Simulation summary

Crystal	Symmetry	Functional	Result
LaGaTe2	Pmn21	MACE-MPA-0 (machine-learned potential)	unit cell volume 240.1 Å³; number of formula units Z 2
AuCuIn2Te4	C2	r2SCAN meta-GGA	unit cell volume 508.1 Å³; number of formula units Z 2
ZnAlGaSiAs4	I-4	rSCAN	unit cell volume (Z = 2) 354.8 Å³
CoSn	P2_1/m	optPBE-vdW	unit cell volume (Z = 2) 66.29 Å³
Zn2SiTe4	I-42m	HSE06 hybrid DFT	unit cell volume (14 atoms) 432.2 Å³
HgZnTe2	P3m1	Stillinger-Weber (force field)	unit cell volume 123.5 Å³; number of formula units Z 1; volume per atom 30.89 Å³
B2 TiRu	Pm-3m	optB88-vdW	unit cell volume 29.33 Å³; number of formula units Z 1
PNF2	Cmc2_1	rVV10	unit cell volume 218.6 Å³; number of atoms in the cell 16
RuCu3Al2	Cmmm	r2SCAN+rVV10	unit cell volume (12 atoms) 151.8 Å³
Mg10ZnPb	P-62m	PET-OMat-S (machine-learned potential)	unit cell volume 271.2 Å³; number of formula units Z 1
InGa2As3	C222	GFN1-xTB (tight binding)	unit cell volume 585.0 Å³; number of atoms in the cell 24
Tl3Bi2Mn2Cl13	Cm	r2SCAN meta-GGA	unit cell volume (40 atoms) 1174 Å³
Ag2Nb(S2)(P2S6)	Pnma	revPBE+D3	unit cell volume (104 atoms) 2057 Å³
AcRh6GaGe3	Amm2	r2SCAN meta-GGA	unit cell volume (22 atoms) 353.3 Å³; volume per atom 16.06 Å³
MoAl3	P63/mmc	MACE-MPA-0 (machine-learned potential)	unit cell volume (8 atoms) 117.7 Å³
Sr2Ag2AsPO8	Amm2	r2SCAN meta-GGA	unit cell volume (28 atoms) 409.6 Å³; volume per atom 14.63 Å³
Cs2Au	Pbcn	r2SCAN meta-GGA	unit cell volume (12 atoms) 777.8 Å³; volume per atom 64.82 Å³
CaCoO(AsO4)	P-1	r2SCAN meta-GGA	unit cell volume (16 atoms) 188.8 Å³; volume per atom 11.80 Å³
Mg5Ag6Pb	C2/m	r2SCAN meta-GGA	unit cell volume (Z = 2) 453.1 Å³
Li2MoP5O15	P2_1/m	r2SCAN+U+rVV10	unit cell volume 582.8 Å³; number of formula units Z 2
Ca2Pt2SiGe	P21	r2SCAN meta-GGA	unit cell volume 262.1 Å³; number of atoms in the cell 12
Cs2Pd2CoS4	Fmmm	DFT (PBEsol)	unit cell volume 908.6 Å³; number of formula units Z 4
CdZnO2	P-4m2	r2SCAN-L	unit cell volume 56.50 Å³; number of formula units Z 1
BaPt2Cu	R-3m	r2SCAN meta-GGA	unit cell volume (hexagonal axes, 12 atoms) 283.4 Å³